According to PET-OMAD-S (machine-learned potential), ZnCdTe$_{2}$ (No. 115) has a minimum optical phonon frequency ω$_{min}$ at the Γ point (imaginary modes negative) of 44.52 cm⁻¹, a direction-averaged CLTE at 300 K of 6.888 10⁻⁶/K, a Gruneisen gamma at 300 K of 0.681, a constant-pressure heat capacity at 300 K of 97.24 J/(mol K) and a S_298.15 of 176.60 J/(mol K).
According to PET-OMAD-S (machine-learned potential), HfZrC$_{2}$ (No. 123) has a minimum optical phonon frequency ω$_{min}$ at the Γ point (imaginary modes negative) of 163.4 cm⁻¹, a direction-averaged CLTE at 300 K of 5.503 10⁻⁶/K, a linear thermal expansion coefficient perpendicular to the c axis at 300 K of 5.470 10⁻⁶/K, a linear thermal expansion coefficient parallel to the c axis at 300 K of 5.568 10⁻⁶/K, a Gruneisen gamma at 300 K of 1.453 and a constant-pressure heat capacity at 300 K of 77.16 J/(mol K).